Within r2SCAN with HSE06 band edges, interstitial Ta in M-type LuTaO4 (C2/c) is found to have an E_ZPL (hole capture, initial charge +3) of 2.92 eV, a structural relaxation energy after a defect of charge +3 captures a hole of 0.96 eV, an average phonon energy for hole capture in charge state +3 of 56 meV, a lower-bound estimate of the Huang–Rhys parameter S for hole trapping in charge state +3 of 17.2 and an emission maximum assuming radiative hole capture by a center of charge +3 of 1.96 eV.
Within r2SCAN with HSE06 band edges, S incorporated on the F sublattice in cotunnite-type barium fluoride (Wyckoff 4c, x = 0.47, y = 0.25, z = 0.83) (remark: further charges may be stable) is found to have a ZPL energy for electron capture by the 0 charge state of 4.75 eV, an E_rel (e⁻ capture at q = 0) of 1.16 eV, a mean phonon energy of the q → q − 1 electron-capture transition with q = 0 of 32 meV, a lower bound to the Huang-Rhys S factor for electron capture at a centre in charge state 0 of 36.0, a classical electron capture barrier for charge state 0 of 2.76 eV and a PL peak position for radiative electron capture by the 0 charge state of 3.58 eV.
Within r2SCAN+rVV10 with HSE06 band edges, Te incorporated on the Sb sublattice in antimonselite (antimony selenide) (Wyckoff 4c, x = 0.03, y = 0.25, z = 0.17) (remark: further charges may be stable) is found to have an E_ZPL (hole capture, initial charge -1) of 0.71 eV, a structural relaxation energy after a defect of charge -1 captures a hole of 0.29 eV, an average phonon energy for hole capture in charge state -1 of 11 meV, a lower-bound estimate of the Huang–Rhys parameter S for hole trapping in charge state -1 of 26.4, a classical hole capture barrier from the configuration coordinate diagram (initial charge -1) of 0.15 eV and an emission maximum assuming radiative hole capture by a center of charge -1 of 0.42 eV.
A B-site vacancy in boron subphosphide (B₆P) (R3̄m, no. 166) (Wyckoff site 18h, x = 0.1, y = 0.9, z = 0.38) was studied in r2SCAN with HSE06 band edges, where its E_ZPL (hole capture, initial charge -1) equals 1.90 eV, its structural relaxation energy after a defect of charge -1 captures a hole equals 0.29 eV, its average phonon energy for hole capture in charge state -1 equals 61 meV, its lower-bound estimate of the Huang–Rhys parameter S for hole trapping in charge state -1 equals 4.7, its classical hole capture barrier from the configuration coordinate diagram (initial charge -1) equals 2.28 eV and its emission maximum assuming radiative hole capture by a center of charge -1 equals 1.61 eV.